Compound	Symmetry	Method	Result
Ta₂CoNiB₂ (tantalum cobalt nickel boride)	Pmc2₁, #26	DFT-PBEsol	cell volume V (Z = 2) 128.2 Å³
Na₂MgHgF₆ (sodium magnesium mercury fluoride)	R3, #146	DFT-r2SCAN	volume of the conventional unit cell (hexagonal axes) 397.2 Å³; number of formula units Z 3
Nb-Rh-Au compound NbRhAu	I4mm, #107	PET-MAD-S 1.6 (machine-learned potential)	cell volume V 98.43 Å³; number of formula units Z 2; volume per atom 16.41 Å³
BaBiO₂(NO₃)	Cm, #8	r2SCANh	cell volume 529.0 Å³; number of atoms in the cell 32
MnGe₂ (manganese germanide)	C2/m, #12	PET-OMat-S (machine-learned potential)	conventional cell volume (12 atoms) 178.9 Å³; volume per atom 14.91 Å³
SrLu2Se4	Fd-3m	DFT-r2SCAN	unit-cell volume 1734 Å³; number of atoms in the cell 56; volume per atom 30.96 Å³
SrCaSn2N4	P4mm	DFT-HSE06	unit cell volume (8 atoms) 128.4 Å³; volume per atom 16.05 Å³
AlBNAs	P6̄m2, #187	PET-MAD-S 1.6+D3(BJ) (machine-learned potential)	volume of the conventional unit cell 68.46 Å³; number of formula units Z 1
Mg4TiSnO8	F-43m	MACE-MPA-0 (machine-learned potential)	unit-cell volume 630.2 Å³; number of atoms in the cell 56; volume per atom 11.25 Å³
Nb₅S₄ (niobium sulfide)	I4/m, #87	DFT-r2SCAN	unit cell volume 311.2 Å³; number of formula units Z 2; volume per atom 17.29 Å³
Hg₃STe₂	Cmc2₁, #36	DFT-r2SCAN	volume of the conventional unit cell (24 atoms) 769.2 Å³
Sr2BiInTe5	Cmc21	r2SCAN+rVV10	unit cell volume (Z = 4) 1241 Å³
TiV₂MoN₄ (titanium vanadium molybdenum nitride)	P3m1, #156	DFT-PBEsol	volume of the unit cell 72.11 Å³; number of formula units Z 1
Ti₂GeN	P6₃/mmc, #194	DFT-r2SCAN	volume of the conventional unit cell (Z = 2) 101.9 Å³
ScGe₂SbS₅	P3m1, #156	r2SCAN+rVV10	unit cell volume (Z = 1) 191.1 Å³
Ba-Cu-Al compound BaCu₂Al	P6₃/mmc, #194	DFT-r2SCAN	unit-cell volume 183.7 Å³; number of atoms in the cell 8; volume per atom 22.96 Å³
Cu₂Si₂PBi₃	C2, #5	PET-MAD-S 1.6 (machine-learned potential)	unit cell volume 403.6 Å³; number of atoms in the cell 16
Ba3Sr3SnPb2Ge3	C2	DFT-PBEsol	volume of the conventional unit cell 806.1 Å³; number of formula units Z 2
InAuS (indium gold sulfide)	Cmme, #67	DFT-PBE	volume of the unit cell (Z = 4) 376.7 Å³
GaAlNP	P3m1, #156	DFT-HSE06	cell volume V (Z = 2) 121.6 Å³
Li₄Br₃Cl	Pm3̄m, #221	DFT-PBEsol	conventional cell volume 151.7 Å³; number of formula units Z 1
EuBe₃Al₂O₇ (europium beryllium aluminum oxide)	R3m, #160	DFT-r2SCAN	unit cell volume (hexagonal axes) 348.3 Å³; number of formula units Z 3
AgNiCrF₆ (silver nickel chromium fluoride)	F4̄3m, #216	r2SCAN+U	unit cell volume 471.6 Å³; number of atoms in the cell 36; volume per atom 13.10 Å³
Sr₂Au₃Sb (strontium gold antimonide)	Imm2, #44	DFT-r2SCAN	volume of the conventional unit cell (12 atoms) 322.3 Å³